[LAK] tetragonal Zn2STe (No. 115): calculated E_gap = 1.58 eV [measured: ZnS0.5Te0.5 (alloy): band gap 2.36 eV]